Cu3FeRh4O9 (space group C2/m) was studied in r2SCAN+U, where its volume of the unit cell equals 781.3 Å³ and its number of atoms in the cell equals 68.